Simulation summary

Calculations on the sodium thallium manganese bromide Na₃Tl₃MnBr₈ (R-3m, no. 166) with r2SCAN+U+rVV10 yield an energy above the convex hull of 39 meV/atom, a D_calc of 4.84 g/cc and a formation enthalpy with spin-orbit coupling of -1.286 eV/atom. Calculations on the rubidium americium selenide RbAmSe₂ (R-3m, no. 166) with HSE06 yield a computed direct band gap of 1.66 eV. Calculations on dhcp FeH with r²SCAN yield an imaginary part of the dielectric constant due to interband transitions at 3 eV of 13 and an imaginary part of the dielectric constant due to interband transitions at 5 eV of 4.2. Calculations on BaZr(PO₄)₂ (P-3, no. 147) with r²SCAN yield a Pugh ratio (K/G) of 1.08, a longitudinal wave speed cL of 4.53 km/s, a shear sound velocity of 2.92 km/s, an average sound speed v_avg of 3.21 km/s, a Debye temperature θD of 390 K and a theoretical minimum κL of 0.96 W/(m K). With r²SCAN, we obtain for the sodium gadolinium mercury fluoride NaGdHgF₆ (P3, no. 143) a magnetic moment of 0.78 μB per atom. With r2SCAN+rVV10, we obtain for the yttrium manganese telluride Y₃MnTe (P2₁/m, no. 11) (remark: metallic, and in good metals electrons carry most of the heat) a Pugh ratio (K/G) of 1.81, a longitudinal wave speed cL of 4.25 km/s, a shear sound velocity of 2.40 km/s, an average sound speed v_avg of 2.67 km/s, a Debye temperature θD of 264 K and a theoretical minimum κL of 0.56 W/(m K). With r²SCAN, we obtain for the (111) face of lanthanum magnesium rhodium germanide La₂MgRh₄Ge₃ (P-4m2, no. 115) a work function of 3.44 eV. With r2SCAN+rVV10, we obtain for FrCeZnSe3 (Cmcm) a VBM-referenced center of mass of the occupied Se 4p partial DOS of -2.90 eV. Calculations on MnP₃O₉ (P-1, no. 2) with r2SCAN+U shifted to the HSE06 gap yield a long-wavelength refractive index of 1.67, a high-frequency dielectric constant of 2.78, a refractive index at a wavelength of 589 nm of 1.70, a Δn(λ → ∞) of 0.113, a refractive-index anisotropy at 589 nm of 0.136 and a reciprocal dispersive power of 31. With r2SCAN+U, we obtain for Sr₂Cu(BO₃)₂ (C2/m, no. 12) a magnetic moment of 0.00 μB per atom. With r²SCAN, we obtain for Y₈Al₃AsO₁₉ (P2₁, no. 4) a K0 of 144 GPa. Calculations on Cu3Au-type VPt₃ (+1.5% uniaxial strain along [001]) with GAM yield a near-Fermi-level density of states (DOS, window half-width ≈ 0.2 eV) of 1.239 states/eV per atom, a spin polarisation of the electronic states near the Fermi level of 75.33 %, a largest single-site spin moment (m_max) of 1.602 Bohr magnetons, an elastic strain energy of 1.911 meV/atom and a uniaxial stress (+ tensile, − compressive) of 2.889 GPa. In the lab, unstrained VPt3 (phase not stated) shows an ordered moment of 1 μB (for V, 1.7 K, atomically ordered). Calculations on the manganese iron zinc nitride Mn₆FeZnN₂ (P4/mmm, no. 123) with r²SCAN (remark: metallic, and in good metals electrons carry most of the heat) yield a Pugh ratio (K/G) of 1.47, a longitudinal wave speed cL of 6.03 km/s, a shear sound velocity of 3.60 km/s, an average sound speed v_avg of 3.99 km/s, a Debye temperature θD of 516 K and a theoretical minimum κL of 1.4 W/(m K). Calculations on the nickel sulfide NiS (Fm-3m, no. 225) with r2SCAN+rVV10 yield a magnetic moment of 0.00 μB per atom. Calculations on the calcium manganese niobium oxide Ca₂MnNbO₆ (P2₁/m, no. 11) with r2SCAN+U yield a main component Vzz of the EFG tensor at Mn of -3.20 ×10²¹ V/m², a η of the EFG at Mn of 0.42, a magnitude of CQ(Mn) of 25.6 MHz, a highest nuclear quadrupole resonance frequency of manganese of 7.42 MHz, a main component Vzz of the EFG tensor at Nb of -8.82 ×10²¹ V/m² and a η of the EFG at Nb of 0.37. With r²SCAN, we obtain for MnP-type PdGe a modulus of elasticity in shear of 52.0 GPa, a Young's modulus of 138 GPa, a Poisson ratio (ν) of 0.33, a D_calc of 9.21 g/cc, a hydrostatic bulk modulus of 137 GPa and an elastic anisotropy (universal index) of 1.4. With r²SCAN, we obtain for SrCuAuSn₂ intermetallic (I-4m2, no. 119) an Au–Sn nearest-neighbor distance of 2.69 Å, a Cu–Sn nearest-neighbor distance of 2.69 Å and a Sr–Sn nearest-neighbor distance of 3.58 Å. Calculations on vacancy-mediated S self-diffusion in 2H-SnS₂ (ion charge: -2, path: the easiest) with r2SCAN+rVV10 on a learned potential's paths yield a migration barrier Em of 1.28 eV. With r2SCAN+rVV10, we obtain for La₂SnBi₄ intermetallic (I4/mmm, no. 139) a main component Vzz of the EFG tensor at La of 4.44 ×10²¹ V/m², a η of the EFG at La of 0.45, a magnitude of CQ(La) of 22.1 MHz, a highest nuclear quadrupole resonance frequency of lanthanum of 4.64 MHz, a main component Vzz of the EFG tensor at Sn of 14.3 ×10²¹ V/m² and a η of the EFG at Sn of 0.00. Calculations on the (001) face of Ti₄NiPd intermetallic (P4/mmm, no. 123) (top layer Pd, then Ti) with r²SCAN yield a work function of 4.66 eV. Calculations on Zr₃O (10-11)/NaCl (100) with r2SCAN+rVV10 with HSE06 band edges (remark: this method failed a lab check: a barrier's change between two metals on one substrate) yield an n-type Schottky barrier of 1.13 eV and a p-type Schottky barrier of 5.55 eV. With r²SCAN, we obtain for La₃RhIn intermetallic (C2/m, no. 12) a V/N of 31.3 Å³/atom. With r²SCAN, we obtain for Ba2Au2Sn (C2/c) a smallest gold–gold separation d_min of 2.85 Å, an Au–Sn nearest-neighbor distance of 2.90 Å and a Ba–Au nearest-neighbor distance of 3.35 Å. With r2SCAN+U, we obtain for the lanthanum nickel oxide La₂NiO₄ (P4₂/ncm, no. 138) a magnetic moment of 0.00 μB per atom. Calculations on LiTlS (P4/nmm) with r2SCAN+rVV10 shifted to the HSE06 gap yield an ordinary index no at 589 nm (E ⊥ c) of 3.08 and a nc(589 nm) of 2.95. With HSE06, we obtain for the potassium copper indium selenide K₂CuIn₃Se₆ (C2/c, no. 15) a computed bandgap energy of 1.83 eV. With PBEsol, we obtain for TiRuRhAl intermetallic (F-43m, no. 216) a near-Fermi-level density of states (DOS, window half-width ≈ 0.2 eV) of 0.070 states/eV per atom, an isotropic shear modulus μ (Hill approximation) of 128.5 GPa, a Hill-averaged Young's modulus of 324.7 GPa, a c11 of 412.6 GPa, a c12 of 136.2 GPa and a c44 of 122.5 GPa. With r²SCAN, we obtain for MnFe3 (Fm-3m) an unscreened intraband plasma energy of 5.65 eV, a position of the lowest plasmon resonance of 6.96 eV, a solar absorptance αs (opaque) of 40 %, a T_vis of a 10 nm film of 30 % and an average interband dielectric loss factor ε″ over the 800–2500 nm band of 29. Calculations on Ca₄Pd₃PtZn₂ intermetallic (C2, no. 5) with r2SCAN+rVV10 yield a formation energy from the elements of -0.74 eV/atom. With r²SCAN, we obtain for the zinc indium tantalum nitride Zn₂InTaN₄ (Pmn2₁, no. 31) a wavenumber of the highest-lying longitudinal polar phonon of 815 cm^-1. With PBEsol, we obtain for MgHg₄S₄Se (R3m, no. 160) (-0.8% biaxial strain in the (0001) plane) a frequency of the lowest Γ-point optical mode (negative values denote imaginary frequencies) of 18.82 cm^-1. Calculations on alpha-V₂O₅ (Pmmn, no. 59) with MACE-MPA-0 (machine-learned potential) (remark: doubtful: it relaxed to a cell whose proportions differ from the given one's by over 8%) yield a frequency of the lowest Γ-point optical mode (negative values denote imaginary frequencies) of 59.14 cm^-1.